Within LAK, Cd8Te6SeS [F-43m] is found to have a cell volume (64 atoms) of 2249 Å³. Within SevenNet-0 (machine-learned potential), PbTi2SnO6 [P4/mmm] is found to have a cell volume (Z = 1) of 124.1 Å³. Within PET-OMat-S (machine-learned potential), PbGeSi4N8 [I-4] is found to have a cell volume (28 atoms) of 314.5 Å³ and a volume per atom of 11.23 Å³. FeNi2 [Cmcm] was studied in EAM (force field), where its cell volume equals 126.1 Å³ and its number of formula units Z equals 4. Within r2SCAN, monoclinic PtSi$_{24}$Ta$_{11}$ [No. 5] is found to have a cell volume (72 atoms) of 1033 Å³ and a volume per atom of 14.35 Å³. D022 tantalum trialuminide [No. 139] was studied in B3LYP, where its cell volume (8 atoms) equals 128.0 Å³. Within r2SCAN, tetragonal zinc monoxide [No. 136] is found to have a cell volume of 98.72 Å³, a number of atoms in the cell of 8 and a volume per atom of 12.34 Å³. rhombohedral ordered Ga$_{0.6}$Al$_{0.4}$Sb [No. 160] was studied in PBE, where its cell volume (hexagonal axes) equals 903.3 Å³ and its number of atoms in the cell equals 30. monoclinic HfN$_{6}$Nb$_{2}$Ti$_{2}$Zr [No. 5] was studied in PET-OMAD-S (machine-learned potential), where its cell volume equals 252.3 Å³, its number of formula units Z equals 2 and its volume per atom equals 10.51 Å³. monoclinic Ca$_{3}$Ga$_{2}$O$_{6}$ [No. 7] was studied in HSE06, where its cell volume (Z = 4) equals 651.2 Å³ and its volume per atom equals 14.80 Å³. Pt2Pd5 [C2/m] was studied in MACE-MPA-0 (machine-learned potential), where its cell volume (Z = 2) equals 216.2 Å³. orthorhombic Ge$_{3}$Hf$_{2}$Mn$_{3}$Sc [No. 38] was studied in PBEsol, where its cell volume equals 279.2 Å³ and its number of atoms in the cell equals 18. Within PBEsol, MgO [Fm-3m] is found to have a cell volume (Z = 4) of 74.96 Å³. spinel CdSe$_{4}$Y$_{2}$ [No. 227] was studied in PET-OMAD-S (machine-learned potential), where its cell volume equals 1566 Å³ and its number of atoms in the cell equals 56. Within r2SCAN, Na2TlInBr4 [Imma] is found to have a cell volume (Z = 4) of 1006 Å³. orthorhombic AlRe$_{2}$SbY$_{2}$ [No. 38] was studied in PET-OMat-S (machine-learned potential), where its cell volume equals 255.0 Å³ and its number of atoms in the cell equals 12.